Simulation summary

With r2SCAN+SOC, we obtain for electrons in ordered Ba0.25Sr0.75TiO3 (space group I4mm, No. 107) a Seebeck coefficient S at T = 600 K and doping concentration 1e+18 cm⁻³ of -629 μV/K, a Seebeck coefficient S at T = 600 K and doping concentration 1e+19 cm⁻³ of -432 μV/K, a Seebeck coefficient S at T = 600 K and doping concentration 1e+20 cm⁻³ of -244 μV/K and a Seebeck coefficient S at T = 600 K and doping concentration 1e+21 cm⁻³ of -112 μV/K.
With HSE06+SOC, we obtain for electrons in AgScF4 (space group P21/c) a Seebeck coefficient S at T = 600 K and doping concentration 1e+18 cm⁻³ of -525 μV/K, a Seebeck coefficient S at T = 600 K and doping concentration 1e+19 cm⁻³ of -328 μV/K and a Seebeck coefficient S at T = 600 K and doping concentration 1e+20 cm⁻³ of -148 μV/K.
With HSE06+SOC, we obtain for electrons in lutetium thallium carbide Lu3TlC (space group Pm-3m, No. 221) a Seebeck coefficient S at T = 600 K and doping concentration 1e+18 cm⁻³ of -54 μV/K, a Seebeck coefficient S at T = 600 K and doping concentration 1e+19 cm⁻³ of -58 μV/K, a Seebeck coefficient S at T = 600 K and doping concentration 1e+20 cm⁻³ of -79 μV/K and a Seebeck coefficient S at T = 600 K and doping concentration 1e+21 cm⁻³ of -43 μV/K.
Calculations on electrons in sodium hydrogen fluoride (space group R-3m, No. 166) with HSE06+SOC yield a Seebeck coefficient S at T = 600 K and doping concentration 1e+18 cm⁻³ of -522 μV/K, a Seebeck coefficient S at T = 600 K and doping concentration 1e+19 cm⁻³ of -326 μV/K and a Seebeck coefficient S at T = 600 K and doping concentration 1e+20 cm⁻³ of -145 μV/K.
With r2SCAN+SOC, we obtain for electrons in PtSe4 (space group P21/c) (remark: The undoped crystal's own electrons and holes change the coefficient by 10 μV/K or more up to 10²¹ per cm³ at 300 K, up to 10²¹ at 600 K and up to 10²¹ at 900 K, and the second set's often at heavier doping and lower temperature too. Those values hang on the overlap, and on giving electrons and holes the same relaxation time. r2SCAN can close a real gap. HSE06 gives these bands no gap) a Seebeck coefficient S at T = 600 K and doping concentration 1e+18 cm⁻³ of -15 μV/K, a Seebeck coefficient S at T = 600 K and doping concentration 1e+19 cm⁻³ of -15 μV/K, a Seebeck coefficient S at T = 600 K and doping concentration 1e+20 cm⁻³ of -18 μV/K and a Seebeck coefficient S at T = 600 K and doping concentration 1e+21 cm⁻³ of -32 μV/K.
With r2SCAN+SOC, we obtain for electrons in AlCsH8N4 (space group P4/n, No. 85) a Seebeck coefficient S at T = 600 K and doping concentration 1e+18 cm⁻³ of -469 μV/K, a Seebeck coefficient S at T = 600 K and doping concentration 1e+19 cm⁻³ of -275 μV/K and a Seebeck coefficient S at T = 600 K and doping concentration 1e+20 cm⁻³ of -107 μV/K.
With r2SCAN+SOC, we obtain for holes in silver gold oxide AgAuO2 (space group P2_1/c, No. 14) (remark: The undoped crystal's own electrons and holes change the coefficient by 10 μV/K or more up to 10¹⁹ per cm³ at 900 K, and the second set's often at heavier doping and lower temperature too. Those values, of which some even have their sign reversed, hang on the gap, and on giving electrons and holes the same relaxation time. r2SCAN usually makes a gap too narrow. HSE06 gives these bands a gap of 1.85 eV) a Seebeck coefficient S at T = 600 K and doping concentration 1e+18 cm⁻³ of 663 μV/K, a Seebeck coefficient S at T = 600 K and doping concentration 1e+19 cm⁻³ of 474 μV/K, a Seebeck coefficient S at T = 600 K and doping concentration 1e+20 cm⁻³ of 287 μV/K and a Seebeck coefficient S at T = 600 K and doping concentration 1e+21 cm⁻³ of 148 μV/K.
With r2SCAN+SOC, we obtain for holes in Ba3Sb2P (space group P-62m) (remark: The undoped crystal's own electrons and holes change the coefficient by 10 μV/K or more up to 10¹⁹ per cm³ at 600 K and up to 10²⁰ at 900 K, and the second set's often at heavier doping and lower temperature too. Those values, of which some even have their sign reversed, hang on the gap, and on giving electrons and holes the same relaxation time. r2SCAN usually makes a gap too narrow. HSE06 gives these bands a gap of 0.62 eV) a Seebeck coefficient S at T = 600 K and doping concentration 1e+18 cm⁻³ of -148 μV/K, a Seebeck coefficient S at T = 600 K and doping concentration 1e+19 cm⁻³ of 302 μV/K, a Seebeck coefficient S at T = 600 K and doping concentration 1e+20 cm⁻³ of 165 μV/K and a Seebeck coefficient S at T = 600 K and doping concentration 1e+21 cm⁻³ of 49 μV/K.
With HSE06+SOC, we obtain for electrons in magnesium tin nitride (space group I-42d, No. 122) a Seebeck coefficient S at T = 600 K and doping concentration 1e+18 cm⁻³ of -372 μV/K, a Seebeck coefficient S at T = 600 K and doping concentration 1e+19 cm⁻³ of -186 μV/K and a Seebeck coefficient S at T = 600 K and doping concentration 1e+20 cm⁻³ of -59 μV/K.
With HSE06+SOC, we obtain for electrons in cadmium(II) sulfide (space group R3m, No. 160) a Seebeck coefficient S at T = 600 K and doping concentration 1e+18 cm⁻³ of -361 μV/K, a Seebeck coefficient S at T = 600 K and doping concentration 1e+19 cm⁻³ of -177 μV/K and a Seebeck coefficient S at T = 600 K and doping concentration 1e+20 cm⁻³ of -54 μV/K.
Calculations on holes in barium magnesium fluoride Ba6Mg7F26 (space group Immm, No. 71) with r2SCAN+SOC (remark: The holes are so heavy that they may hop rather than move in bands, which the calculation assumes) yield a Seebeck coefficient S at T = 600 K and doping concentration 1e+18 cm⁻³ of 767 μV/K, a Seebeck coefficient S at T = 600 K and doping concentration 1e+19 cm⁻³ of 568 μV/K, a Seebeck coefficient S at T = 600 K and doping concentration 1e+20 cm⁻³ of 370 μV/K and a Seebeck coefficient S at T = 600 K and doping concentration 1e+21 cm⁻³ of 172 μV/K.
Calculations on electrons in Cs7Au5O2 (space group Immm) with HSE06+SOC yield a Seebeck coefficient S at T = 600 K and doping concentration 1e+18 cm⁻³ of -554 μV/K, a Seebeck coefficient S at T = 600 K and doping concentration 1e+19 cm⁻³ of -359 μV/K, a Seebeck coefficient S at T = 600 K and doping concentration 1e+20 cm⁻³ of -182 μV/K and a Seebeck coefficient S at T = 600 K and doping concentration 1e+21 cm⁻³ of -53 μV/K.
Calculations on electrons in zirconium titanium selenide Zr2TiSe6 (space group C2/m, No. 12) with HSE06+SOC yield a Seebeck coefficient S at T = 600 K and doping concentration 1e+18 cm⁻³ of -173 μV/K, a Seebeck coefficient S at T = 600 K and doping concentration 1e+19 cm⁻³ of -459 μV/K, a Seebeck coefficient S at T = 600 K and doping concentration 1e+20 cm⁻³ of -282 μV/K and a Seebeck coefficient S at T = 600 K and doping concentration 1e+21 cm⁻³ of -116 μV/K.
With r2SCAN+SOC, we obtain for holes in caesium difluorophosphate (space group Pnma, No. 62) (remark: The holes are so heavy that they may hop rather than move in bands, which the calculation assumes) a Seebeck coefficient S at T = 600 K and doping concentration 1e+18 cm⁻³ of 828 μV/K, a Seebeck coefficient S at T = 600 K and doping concentration 1e+19 cm⁻³ of 630 μV/K, a Seebeck coefficient S at T = 600 K and doping concentration 1e+20 cm⁻³ of 431 μV/K and a Seebeck coefficient S at T = 600 K and doping concentration 1e+21 cm⁻³ of 230 μV/K.
Calculations on holes in terbium orthophosphate (space group I4_1/amd, No. 141) with hybrid DFT (HSE06) yield a Seebeck coefficient S at T = 600 K and doping concentration 1e+18 cm⁻³ of 821 μV/K, a Seebeck coefficient S at T = 600 K and doping concentration 1e+19 cm⁻³ of 623 μV/K, a Seebeck coefficient S at T = 600 K and doping concentration 1e+20 cm⁻³ of 427 μV/K and a Seebeck coefficient S at T = 600 K and doping concentration 1e+21 cm⁻³ of 242 μV/K.
Calculations on electrons in lanthanum zinc titanium oxide La2ZnTi2O8 (space group P-4m2, No. 115) with HSE06+SOC yield a Seebeck coefficient S at T = 600 K and doping concentration 1e+18 cm⁻³ of -626 μV/K, a Seebeck coefficient S at T = 600 K and doping concentration 1e+19 cm⁻³ of -428 μV/K, a Seebeck coefficient S at T = 600 K and doping concentration 1e+20 cm⁻³ of -230 μV/K and a Seebeck coefficient S at T = 600 K and doping concentration 1e+21 cm⁻³ of -57 μV/K.
With r2SCAN+SOC, we obtain for holes in half-Heusler InLiSn (space group F-43m, No. 216) (remark: The undoped crystal's own electrons and holes change the coefficient by 10 μV/K or more up to 10²⁰ per cm³ at 300 K, up to 10²⁰ at 600 K and up to 10²⁰ at 900 K, and the second set's often at heavier doping and lower temperature too. Those values, of which some even have their sign reversed, hang on the overlap, and on giving electrons and holes the same relaxation time. r2SCAN can close a real gap. HSE06 gives these bands no gap) a Seebeck coefficient S at T = 600 K and doping concentration 1e+18 cm⁻³ of -30 μV/K, a Seebeck coefficient S at T = 600 K and doping concentration 1e+19 cm⁻³ of -27 μV/K, a Seebeck coefficient S at T = 600 K and doping concentration 1e+20 cm⁻³ of 2 μV/K and a Seebeck coefficient S at T = 600 K and doping concentration 1e+21 cm⁻³ of 39 μV/K.
Calculations on electrons in Sr6CaSn(BO3)6 (space group R-3) with HSE06+SOC yield a Seebeck coefficient S at T = 600 K and doping concentration 1e+18 cm⁻³ of -526 μV/K, a Seebeck coefficient S at T = 600 K and doping concentration 1e+19 cm⁻³ of -330 μV/K, a Seebeck coefficient S at T = 600 K and doping concentration 1e+20 cm⁻³ of -149 μV/K and a Seebeck coefficient S at T = 600 K and doping concentration 1e+21 cm⁻³ of -31 μV/K.
Calculations on electrons in zinc beryllium sulfide ZnBeS2 (space group Cm, No. 8) with HSE06+SOC yield a Seebeck coefficient S at T = 600 K and doping concentration 1e+18 cm⁻³ of -573 μV/K, a Seebeck coefficient S at T = 600 K and doping concentration 1e+19 cm⁻³ of -376 μV/K, a Seebeck coefficient S at T = 600 K and doping concentration 1e+20 cm⁻³ of -192 μV/K and a Seebeck coefficient S at T = 600 K and doping concentration 1e+21 cm⁻³ of -58 μV/K.
With HSE06+SOC, we obtain for electrons in scandium platinum silicide Sc2Pt3Si2 (space group Pbam, No. 55) a Seebeck coefficient S at T = 600 K and doping concentration 1e+18 cm⁻³ of 22 μV/K, a Seebeck coefficient S at T = 600 K and doping concentration 1e+19 cm⁻³ of 22 μV/K, a Seebeck coefficient S at T = 600 K and doping concentration 1e+20 cm⁻³ of 20 μV/K and a Seebeck coefficient S at T = 600 K and doping concentration 1e+21 cm⁻³ of -11 μV/K.
With HSE06+SOC, we obtain for holes in Li7Ge2 (space group Cmmm) a Seebeck coefficient S at T = 600 K and doping concentration 1e+18 cm⁻³ of -6 μV/K, a Seebeck coefficient S at T = 600 K and doping concentration 1e+19 cm⁻³ of -6 μV/K, a Seebeck coefficient S at T = 600 K and doping concentration 1e+20 cm⁻³ of -7 μV/K and a Seebeck coefficient S at T = 600 K and doping concentration 1e+21 cm⁻³ of -10 μV/K.
With r2SCAN+SOC, we obtain for electrons in ordered AgSn0.5Ge0.5S2 (space group Pmn2_1, No. 31) a Seebeck coefficient S at T = 600 K and doping concentration 1e+18 cm⁻³ of -716 μV/K, a Seebeck coefficient S at T = 600 K and doping concentration 1e+19 cm⁻³ of -518 μV/K, a Seebeck coefficient S at T = 600 K and doping concentration 1e+20 cm⁻³ of -323 μV/K and a Seebeck coefficient S at T = 600 K and doping concentration 1e+21 cm⁻³ of -144 μV/K.
With r2SCAN+SOC, we obtain for holes in copper magnesium indium sulfide CuMg2InS4 (space group I-42m, No. 121) a Seebeck coefficient S at T = 600 K and doping concentration 1e+18 cm⁻³ of 815 μV/K, a Seebeck coefficient S at T = 600 K and doping concentration 1e+19 cm⁻³ of 617 μV/K, a Seebeck coefficient S at T = 600 K and doping concentration 1e+20 cm⁻³ of 419 μV/K and a Seebeck coefficient S at T = 600 K and doping concentration 1e+21 cm⁻³ of 224 μV/K.
With r2SCAN+SOC, we obtain for electrons in Ge3(PO4)F3 (space group P1) a Seebeck coefficient S at T = 600 K and doping concentration 1e+18 cm⁻³ of -715 μV/K, a Seebeck coefficient S at T = 600 K and doping concentration 1e+19 cm⁻³ of -517 μV/K, a Seebeck coefficient S at T = 600 K and doping concentration 1e+20 cm⁻³ of -322 μV/K and a Seebeck coefficient S at T = 600 K and doping concentration 1e+21 cm⁻³ of -144 μV/K.